Computed values

We ran r2SCAN+rVV10 on the strontium lanthanum oxide Sr₂LaO₃ (R-3m, rhombohedral) and found that its width of the hyperbolic range of photon energy is 0.00 eV, its chroma C* is 15, its lightness L* is 41, its redness a* is -13, its yellowness b* is 7 and its share of sunlight that a flat surface absorbs is 84 %. We ran DFT (r2SCAN) on Fe3CoAl4 (I4/mmm) and found that its width of the hyperbolic range of photon energy is 0.00 eV, its chroma C* is 6, its lightness L* is 75, its redness a* is 3, its yellowness b* is 4 and its least plasma energy over polarisations is 2.96 eV. When the copper tin antimonide CuSn₂Sb₃ (P3m1, trigonal) is calculated with r2SCAN+rVV10, the width of the hyperbolic range of photon energy is 0.00 eV, the chroma C* is 5, the lightness L* is 80.3, the redness a* is 2, the yellowness b* is -4 and the least plasma energy over polarisations is 4.44 eV. We ran r2SCAN+rVV10 on Zr4TaN4 (I4/m) and found that its width of the hyperbolic range of photon energy is 0.00 eV, its chroma C* is 5, its lightness L* is 84, its redness a* is -1, its yellowness b* is 5 and its least plasma energy over polarisations is 2.86 eV.